Computed values

With DFT-r2SCAN, we obtain for Cl4SSm2 (C2/c, monoclinic) a volume of the conventional unit cell (Z = 4) of 683.8 Å³. Calculations on CaO4Ru (P-1, triclinic) with DFT-r2SCAN yield a volume of the conventional unit cell (Z = 4) of 333.6 Å³. Calculations on Be2CdSe5Zn2 (R3m, rhombohedral) with DFT-r2SCAN yield a volume of the conventional unit cell (hexagonal axes) of 647.7 Å³, a number of atoms in the cell of 30 and a volume per atom of 21.59 Å³. Calculations on CO4Ti (F-43m, cubic) with DFT-PBEsol yield a volume of the conventional unit cell (Z = 4) of 391.2 Å³ and a volume per atom of 16.30 Å³.